Simulation summary

formula  space group  system  functional  remark  result
Sc2WO6  P42/mnm  holes  HSE06+SOC  -  highest power factor over relaxation time (300 K) 6.0 ×10¹⁰ W/(m K² s); highest power factor over relaxation time (600 K) 16 ×10¹⁰ W/(m K² s); highest power factor over relaxation time (900 K) 25 ×10¹⁰ W/(m K² s)
CuBiOS  P4/nmm, #129  n-type conduction  r2SCAN+SOC  The undoped crystal's own electrons and holes change the coefficient by 10 μV/K or more up to 10¹⁹ per cm³ at 600 K and up to 10¹⁹ at 900 K, and the second set's often at heavier doping and lower temperature too. Those values hang on the gap, and on giving electrons and holes the same relaxation time. r2SCAN usually makes a gap too narrow. HSE06 gives these bands a gap of 0.97 eV  highest power factor over relaxation time (with a coefficient of at least 100 microvolt per K, 300 K) 2.0 ×10¹⁰ W/(m K² s); highest power factor over relaxation time (with a coefficient of at least 100 microvolt per K, 600 K) 14 ×10¹⁰ W/(m K² s)
CdBeSi2P4  I-4, #82  n-type conduction  HSE06+SOC  -  highest power factor over relaxation time (300 K) 12 ×10¹⁰ W/(m K² s); highest power factor over relaxation time (600 K) 34 ×10¹⁰ W/(m K² s); highest power factor over relaxation time (900 K) 64 ×10¹⁰ W/(m K² s)
ErCuPb  P63mc  holes  HSE06  -  highest power factor over relaxation time (300 K) 0.0072 ×10¹⁰ W/(m K² s); highest power factor over relaxation time (600 K) 0.013 ×10¹⁰ W/(m K² s); highest power factor over relaxation time (900 K) 0.052 ×10¹⁰ W/(m K² s)
Al3AsTe3  Cm  electrons  r2SCAN+SOC  The undoped crystal's own electrons and holes change the coefficient by 10 μV/K or more up to 10¹⁸ per cm³ at 900 K, and the second set's often at heavier doping and lower temperature too. Those values hang on the gap, and on giving electrons and holes the same relaxation time. r2SCAN usually makes a gap too narrow. HSE06 gives these bands a gap of 1.13 eV  highest power factor over relaxation time (with a coefficient of at least 100 microvolt per K, 300 K) 9.8 ×10¹⁰ W/(m K² s); highest power factor over relaxation time (with a coefficient of at least 100 microvolt per K, 600 K) 32 ×10¹⁰ W/(m K² s)
CaSnTeO6  P-31c  electrons  r2SCAN+SOC  -  highest power factor over relaxation time (300 K) 2.7 ×10¹⁰ W/(m K² s); highest power factor over relaxation time (600 K) 7.5 ×10¹⁰ W/(m K² s); highest power factor over relaxation time (900 K) 14 ×10¹⁰ W/(m K² s)
NbZrO4F  P2221, #17  n-type conduction  HSE06+SOC  -  highest power factor over relaxation time (300 K) 14 ×10¹⁰ W/(m K² s); highest power factor over relaxation time (600 K) 32 ×10¹⁰ W/(m K² s); highest power factor over relaxation time (900 K) 45 ×10¹⁰ W/(m K² s)
TbLiO2  Pnma, #62  p-type carriers  HSE06  -  highest power factor over relaxation time (300 K) 32 ×10¹⁰ W/(m K² s); highest power factor over relaxation time (600 K) 42 ×10¹⁰ W/(m K² s); highest power factor over relaxation time (900 K) 43 ×10¹⁰ W/(m K² s)